- barium yttrium selenide (Ba3YSe4) (Cmmm): r2SCAN+rVV10 density of states at the Fermi energy 0.26 per eV per atom
- MgHgSi2P4 (I-4): AM05 volume per atom 20.9 Å³ per atom
- Hf-Ni-Rh compound HfNiRh2 (P4/mmm): r2SCAN meta-GGA highest magnetic moment on any atom 0.64 μ_B, magnetization 0.20 T, abs((N_↑ − N_↓)/(N_↑ + N_↓)) at EF 1 %, magnetic energy difference ΔE = E_other − EFM (lowest-energy other order) 19 meV per magnetic atom
- GeSn8C (R3m): r2SCAN+rVV10 enthalpy of formation 0.38 eV atom⁻¹
- CuAl5Te4S4 (P1): r2SCAN+rVV10 net magnetization 0.00 μB/atom
- sodium bismuth uranium oxide (Na2BiUO6) (P2_1/c): HSE06 hybrid DFT calculated band-gap energy 0.00 eV
- CdAl4As4Se (R3m), Co on Al's site, site 3a at 0 0 0.4: HSE06 hybrid DFT (1+/0) donor level above the valence band 0.03 eV, donor ionization energy (1+/0) 2.21 eV, acceptor ionization energy (0/1−) 0.56 eV, (0/1−) acceptor level below the conduction band 1.68 eV
- Ta-Mn-Fe compound Ta3MnFe2 (P4/mmm): AM05 (remark: doubtful) net magnetization 0.28 μB/atom
- Ni-Ir-Sn compound NiIr2Sn4 (R-3m): r2SCAN meta-GGA shortest Ni–Ir distance 2.60 Å, shortest Ir–Sn distance 2.64 Å, shortest Ni–Sn distance 2.69 Å
- PtSe (P42/mmc), electrons: HSE06+SOC Seebeck coefficient at 600 K and a carrier concentration of 1e+18 cm⁻³ -564 μV/K, Seebeck coefficient at 600 K and a carrier concentration of 1e+19 cm⁻³ -368 μV/K, Seebeck coefficient at 600 K and a carrier concentration of 1e+20 cm⁻³ -187 μV/K, Seebeck coefficient at 600 K and a carrier concentration of 1e+21 cm⁻³ -78 μV/K
- Hf-V-Cr compound HfVCr4 (F-43m): r2SCAN meta-GGA shortest Cr–Cr distance 2.42 Å, shortest Hf–Cr distance 2.85 Å, shortest V–Cr distance 2.85 Å
- Cs2VBr5Cl (Fmm2): r2SCAN+U+rVV10 shifted to the HSE06 gap calculated E_onset − Eg 0.25 eV, direct optical absorption onset E_onset at 10 μm⁻¹ 2.15 eV, direct absorption coefficient at 589 nm 5.5 per μm, maximum theoretical PV efficiency for a 0.5-micrometer-thick absorber (direct absorption only) 21.6 %
- Co0.55Fe0.35B0.1 glass: r2SCAN meta-GGA (remark: a learned potential made the glass) density ρ 8.15 g/cm^3
- yttrium nickel sulfide (Y5NiS4) (C2/m): r2SCAN meta-GGA free-carrier plasma frequency 2.52 eV, root-mean-square Fermi velocity 3.18 ×10⁵ m/s, product of resistivity and mean free path 28.2 ×10⁻¹⁶ Ω m², minimum plasma frequency 1.77 eV, plasma frequency along the direction where it is highest 2.85 eV, resistivity–mean free path product along the best axis 22.2 ×10⁻¹⁶ Ω m²
- K3Bi3UTe8 (R-3m): r2SCAN+rVV10 calculated minimum direct band gap 0.93 eV, bandgap calculated with spin–orbit coupling (SOC) 0.59 eV
- thallium vanadium bromide (TlVBr4) (C2/m): r2SCAN+U+rVV10 magnitude of the V spin magnetic moment with spin-orbit coupling 1.88 μ_B, total spin magnetic moment with spin-orbit coupling 2.00 μB per formula unit